DFT results

- Fe2MnNi4Pt (P4/mmm, tetragonal): DFT-LDA (remark: another spin order may be lower) magnetic moment 9.46 μB/formula unit
- Cs3MnO3 (P2_1/c, monoclinic): r²SCAN+U net moment per formula unit 0.00 μB
- PbMn2O6 (P-31m): r²SCAN+U total spin moment 0.00 μB/formula unit
- Rb3WO3F3 (R3): r2SCAN meta-GGA total spin moment 0.00 μB/formula unit